{"formula": "Ca3Mg7Al2", "sg": "R-3m", "xc": "r²SCAN", "interband ε2 (0.5 eV)": 100, "interband ε2 (0.75 eV)": 87, "interband ε2 (1 eV)": 52, "interband ε2 (1.25 eV)": 30, "interband ε2 (1.5 eV)": 20, "interband ε2 (2 eV)": 15}
{"formula": "orthorhombic La2Ag3", "sg": "Fdd2", "xc": "r²SCAN", "interband ε2 (0.5 eV)": 103, "interband ε2 (0.75 eV)": 56, "interband ε2 (1 eV)": 43, "interband ε2 (1.25 eV)": 36, "interband ε2 (1.5 eV)": 25, "interband ε2 (2 eV)": 14}
{"formula": "cubic La3Ni4Al4", "sg": "I-43m", "xc": "r²SCAN", "interband ε2 (0.5 eV)": 51, "interband ε2 (0.75 eV)": 37, "interband ε2 (1 eV)": 26, "interband ε2 (1.25 eV)": 28, "interband ε2 (1.5 eV)": 32, "interband ε2 (2 eV)": 21}
{"formula": "In3Sb", "sg": "P63/mmc", "xc": "r2SCAN+rVV10", "interband ε2 (0.5 eV)": 116, "interband ε2 (0.75 eV)": 135, "interband ε2 (1 eV)": 125, "interband ε2 (1.25 eV)": 94, "interband ε2 (1.5 eV)": 63, "interband ε2 (2 eV)": 34}